First-principles data

[DFT (r2SCAN)] Al6Rh5Fe (Immm, #71): mean atoms-in-molecules (AIM) basin volume for Fe = 16.8 Å³, mean atoms-in-molecules (AIM) basin volume for Rh = 21.6 Å³, mean atoms-in-molecules (AIM) basin volume for Al = 5.0 Å³